DFT results

Calculations on the point defect Y_Si in 3C-SiC (F-43m) (at the chemical potential limit most favorable to the defect) with r2SCAN with HSE06 band edges (remark: further charges may be stable) yield a formation energy at the VBM for charge state 0 of 5.06 eV and a formation energy at the VBM for charge state -1 of 6.20 eV.